DFT results

Formula & Symmetry & Theory & Result \\
\hline
rock-salt PbTe & Fm-3m & GFN1-xTB (tight binding) & volume of the unit cell 241.6 Å³; number of formula units Z 4; volume per atom 30.21 Å³ \\
GeSi4C5 & R3m & PBEsol & volume of the unit cell (hexagonal axes) 319.3 Å³; number of formula units Z 3 \\
Ca2GaSe4 & P21/c & PBEsol & volume of the unit cell 1392 Å³; number of formula units Z 8; volume per atom 24.86 Å³ \\
BaZrPCl & R3m & PW91 & volume of the unit cell (hexagonal axes) 309.1 Å³; number of formula units Z 3 \\
Nb3Mo3Ge2Si & P-62m & r2SCAN & volume of the unit cell 141.7 Å³; number of formula units Z 1; volume per atom 15.75 Å³ \\
Sr3NiC4 & C2/m & r2SCAN & volume of the unit cell (16 atoms) 289.1 Å³ \\
HfAu & P4/nmm & PBEsol & volume of the unit cell 75.36 Å³; number of formula units Z 2 \\
MgCd$_3$S$_2$Se$_2$ & P3m1 & r2SCAN & volume of the unit cell (8 atoms) 211.2 Å³ \\
Ag$_2$Cr$_3$Se$_4$S$_2$Te & P3 & MACE-MPA-0 (machine-learned potential) & volume of the unit cell (Z = 1) 231.9 Å³ \\
Li4VCO6 & C2 & PBEsol & volume of the unit cell (24 atoms) 231.3 Å³; volume per atom 9.637 Å³ \\
GeSiO4 & Cmmm & WC & volume of the unit cell 104.4 Å³; number of formula units Z 2 \\
TaNiP & Pnma & r2SCAN & volume of the unit cell 153.1 Å³; number of atoms in the cell 12 \\